At the r2SCAN level, Sc$_{6}$Ru$_{5}$Ga (Immm, no. 71) shows a N_3d(E$_{F}$) of Sc in states/(eV·Sc atom) of 0.28, a N_4d(E$_{F}$) of Ru in states/(eV·Ru atom) of 0.25, a N_4s(E$_{F}$) of Ga in states/(eV·Ga atom) of 0.032 and a N_4p(E$_{F}$) of Ga in states/(eV·Ga atom) of 0.34.